Compound & Space group & Theory & Result \\
\hline
paranatrolite (Na$_2$Al$_2$Si$_3$O$_{10}$·3H$_2$O) & - & r2SCAN & n(Al 3p) per atom summed over filled states 0.7; centre of gravity of the occupied Al 3p states with respect to the top of the valence band -3.44 eV; n(H 1s) per atom summed over filled states 0.4; centre of gravity of the occupied H 1s states with respect to the top of the valence band -6.37 eV; n(Si 3p) per atom summed over filled states 0.9; centre of gravity of the occupied Si 3p states with respect to the top of the valence band -4.11 eV \\
Na$_2$TlPmI$_6$ & R3 & r2SCAN+rVV10 & n(Tl 6s) per atom summed over filled states 2.0; centre of gravity of the occupied Tl 6s states with respect to the top of the valence band -3.81 eV; n(Tl 6p) per atom summed over filled states 0.9; n(Pm 5d) per atom summed over filled states 1.8; n(I 5p) per atom summed over filled states 5.4; centre of gravity of the occupied I 5p states with respect to the top of the valence band -1.43 eV \\
Sc$_6$AgIn$_3$ & P2$_1$/m & r2SCAN & n(Sc 3d) per atom summed over filled states 1.8; centroid of the occupied Sc 3d PDOS (E$_F$ = 0) -1.30 eV; n(Ag 4d) per atom summed over filled states 9.7; centroid of the occupied Ag 4d PDOS (E$_F$ = 0) -5.21 eV; n(In 5s) per atom summed over filled states 1.2; centroid of the occupied In 5s PDOS (E$_F$ = 0) -5.90 eV \\
Fe2Pd8Cu & C2/m & r2SCAN & n(Fe 3d) per atom summed over filled states 6.3; centroid of the occupied Fe 3d PDOS (E$_F$ = 0) -3.99 eV; n(Pd 4d) per atom summed over filled states 9.4; centroid of the occupied Pd 4d PDOS (E$_F$ = 0) -2.83 eV; n(Cu 3d) per atom summed over filled states 9.8; centroid of the occupied Cu 3d PDOS (E$_F$ = 0) -2.11 eV \\